{"compound": "YbOBr (ytterbium oxide bromide)", "space_group": "No. 129", "method": "r2SCAN+rVV10", "net moment μ_net of the free-standing layer [μB per formula unit]": 1, "monolayer thickness t (top to bottom atomic plane) [Å]": 5.56, "layer strain upon isolation from the bulk [%]": -0.3, "layer-to-layer distance in the crystal [Å]": 8.32, "minimum interatomic separation between neighbouring layers [Å]": 3.86}
{"compound": "CoFeBrCl₄", "space_group": "No. 12", "method": "r2SCAN+U+rVV10", "net moment μ_net of the free-standing layer [μB per formula unit]": 2, "monolayer thickness t (top to bottom atomic plane) [Å]": 3.34, "layer-to-layer distance in the crystal [Å]": 5.89, "minimum interatomic separation between neighbouring layers [Å]": 3.51}